DFT results

| Crystal | Symmetry | Theory | DOS at the Fermi level [per eV per atom] |
|---|---|---|---|
| cubic LiRuGa₂ | Fm3̄m | r2SCAN | 0.39 |
| monoclinic Ca₅Ag₅Zn₂ | C2/m | r2SCAN | 0.51 |